{"formula": "YPt2Sn", "sg": "Fm-3m", "xc": "PET-MAD-S 1.6 (machine-learned potential)", "lowest optical phonon at the zone centre (negative if imaginary) [cm⁻¹]": 21.00}
{"formula": "Ga2AlAs3", "sg": "I-4m2", "case": "pressure: 1.5 GPa", "xc": "GGA-PBEsol", "lowest optical phonon at the zone centre (negative if imaginary) [cm⁻¹]": 69.64, "mean lattice thermal conductivity at 300 K [W/(m K)]": 31.24, "lattice thermal conductivity across the c axis at 300 K [W/(m K)]": 33.73, "mean lattice thermal conductivity at 300 K with a single isotope of each element [W/(m K)]": 31.66}